Calculated properties

MgPtCu4 (space group F-43m) by r2SCAN meta-GGA -> N_5d(E_F) of Pt in states/(eV·Pt atom) 0.32, N_3d(E_F) of Cu in states/(eV·Cu atom) 0.13
Mn2CoAl (space group F-43m, #216), +1% [001] uniaxial strain, lateral dimensions fixed by DFT (PBEsol) (remark: doubtful) -> lowest optical phonon frequency at Γ (imaginary shown as negative) 251.0 cm^-1